Simulation summary

With HSE06, we obtain for tetragonal IO₂PbSb (I4mm) a cell volume (Z = 2) of 215.0 Å³.
With r2SCAN, we obtain for NiAu2Sn4 (R-3m) a cell volume (hexagonal axes, Z = 3) of 461.6 Å³.
With SG4, we obtain for Cu2SnTe3 (Imm2) a cell volume of 334.2 Å³, a number of atoms in the cell of 12 and a volume per atom of 27.85 Å³.
With PET-OMat-S (machine-learned potential), we obtain for tetragonal Fe₃Hf₄Ir (P4/mmm) a cell volume of 128.1 Å³ and a number of formula units Z of 1.